Computed values

Calculations on ZrSnSi2O8 (Immm) with CHGNet 0.3.0 (machine-learned potential) yield a conventional cell volume (24 atoms) of 248.5 Å³ and a volume per atom of 10.36 Å³.

With CHGNet 0.3.0 (machine-learned potential), we obtain for mercury titanate (HgTiO₃) (Imma, #74) a unit cell volume of 234.6 Å³ and a number of atoms in the cell of 20.

With r2SCAN+D3(BJ), we obtain for C₅H₁₀N₁₀O₂ (P1̄, #2) a volume of the conventional unit cell of 545.3 Å³, a number of formula units Z of 2 and a volume per atom of 10.10 Å³.

Calculations on Bi₇AlPd₁₆ (P4/mmm, #123) with r²SCAN yield a cell volume of 435.4 Å³ and a number of atoms in the cell of 24.

With PBEsol+U, we obtain for LaCsS₂ (R3̄m, #166) a conventional cell volume (hexagonal axes, Z = 3) of 378.2 Å³ and a volume per atom of 31.52 Å³.

With MACE-MPA-0 (machine-learned potential), we obtain for AuLuO₂ (P6₃/mmc, #194) a cell volume V (Z = 2) of 126.2 Å³.

Calculations on Ba2TiSnO6 (Fm-3m) with r2SCAN+rVV10 yield a unit cell volume of 531.3 Å³, a number of atoms in the cell of 40 and a volume per atom of 13.28 Å³.

With LDA, we obtain for Al2AsP (P-6m2) a unit cell volume of 96.51 Å³ and a number of formula units Z of 1.

With r2SCAN+D3(BJ), we obtain for ordered GaSe₀.₇₅S₀.₂₅ (Cm, #8) a cell volume (16 atoms) of 380.5 Å³ and a volume per atom of 23.78 Å³.

Calculations on Rb₃FrI₄ (Cmmm, #65) with r²SCAN yield a volume of the conventional unit cell (16 atoms) of 859.0 Å³ and a volume per atom of 53.69 Å³.

Calculations on InPd₄ (Imma, #74) with r²SCAN yield a unit cell volume of 319.6 Å³ and a number of atoms in the cell of 20.

Calculations on Hg4ZnTe5 (R-3m) with PBEsol yield a volume of the unit cell (hexagonal axes) of 788.2 Å³ and a number of formula units Z of 3.